DFT results

Al3Au2NiHf3 (space group No. 189) / r2SCAN meta-GGA / second-order elastic constant C11 236 GPa / second-order elastic constant C12 100 GPa / second-order elastic constant C13 128 GPa / second-order elastic constant C33 214 GPa / second-order elastic constant C44 111 GPa
Mn5GeSi2 (space group No. 38) / r2SCAN meta-GGA / second-order elastic constant C44 71.8 GPa / second-order elastic constant C55 66.0 GPa / second-order elastic constant C66 69.1 GPa
Mn4YB4 (space group No. 13) / r2SCAN meta-GGA / second-order elastic constant C46 7.1 GPa
Zn3AuY (space group No. 63) / r2SCAN meta-GGA / second-order elastic constant C44 37.0 GPa / second-order elastic constant C55 2.0 GPa / second-order elastic constant C66 37.6 GPa
In2AuAgPd2Zr2 (space group No. 115) / r2SCAN meta-GGA / second-order elastic constant C11 205 GPa / second-order elastic constant C12 77.4 GPa / second-order elastic constant C13 133 GPa / second-order elastic constant C33 149 GPa / second-order elastic constant C44 56.7 GPa / second-order elastic constant C66 7.7 GPa
Ba7AgB6O18 (space group No. 2) / r2SCAN meta-GGA / second-order elastic constant C44 26.6 GPa / second-order elastic constant C55 31.6 GPa / second-order elastic constant C66 28.7 GPa / second-order elastic constant C14 4.2 GPa / second-order elastic constant C15 5.2 GPa / second-order elastic constant C16 1.1 GPa
MnZrGe2 (space group No. 55) / r2SCAN meta-GGA / second-order elastic constant C44 78.9 GPa / second-order elastic constant C55 94.4 GPa / second-order elastic constant C66 81.1 GPa
Ta2ScC2 (space group No. 15) / r2SCAN meta-GGA / second-order elastic constant C44 123 GPa / second-order elastic constant C55 139 GPa / second-order elastic constant C66 72.1 GPa / second-order elastic constant C15 15.3 GPa / second-order elastic constant C25 -22.1 GPa / second-order elastic constant C35 25.1 GPa
Ca2YVO6 (space group P21/c) / r2SCAN meta-GGA / second-order elastic constant C44 85.1 GPa / second-order elastic constant C55 67.9 GPa / second-order elastic constant C66 88.7 GPa / second-order elastic constant C15 -1.8 GPa / second-order elastic constant C25 19.7 GPa / second-order elastic constant C35 -21.5 GPa
MnBO3 (space group No. 2) / r2SCAN+U / second-order elastic constant C11 322 GPa / second-order elastic constant C12 97.5 GPa / second-order elastic constant C13 136 GPa / second-order elastic constant C22 255 GPa / second-order elastic constant C23 123 GPa / second-order elastic constant C33 272 GPa
Ag3Ga4 (space group P-1) / r2SCAN meta-GGA / second-order elastic constant C11 120 GPa / second-order elastic constant C12 56.2 GPa / second-order elastic constant C13 61.0 GPa / second-order elastic constant C22 139 GPa / second-order elastic constant C23 62.2 GPa / second-order elastic constant C33 93.6 GPa
Ba(BrO3)2·H2O (space group C2/c) / r2SCAN meta-GGA / second-order elastic constant C46 -0.8 GPa
In2CaSb2 (space group No. 194) / r2SCAN+rVV10 / second-order elastic constant C11 80.9 GPa / second-order elastic constant C12 27.0 GPa / second-order elastic constant C13 26.6 GPa / second-order elastic constant C33 73.4 GPa / second-order elastic constant C44 23.1 GPa
AlLi5S4 (space group No. 11) / r2SCAN meta-GGA / second-order elastic constant C44 16.4 GPa / second-order elastic constant C55 21.6 GPa / second-order elastic constant C66 20.7 GPa / second-order elastic constant C15 1.1 GPa / second-order elastic constant C25 -10.6 GPa / second-order elastic constant C35 12.4 GPa
Ga3InN4 (space group No. 156) / r2SCAN meta-GGA / second-order elastic constant C11 304 GPa / second-order elastic constant C12 117 GPa / second-order elastic constant C13 96.3 GPa / second-order elastic constant C33 365 GPa / second-order elastic constant C44 74.4 GPa / second-order elastic constant C14 -0.7 GPa
Sn2BeMgAs4 (space group No. 82) / r2SCAN+rVV10 and r2SCAN / second-order elastic constant C11 88.5 GPa / second-order elastic constant C12 47.9 GPa / second-order elastic constant C13 47.0 GPa / second-order elastic constant C33 98.0 GPa / second-order elastic constant C44 42.8 GPa / second-order elastic constant C66 43.7 GPa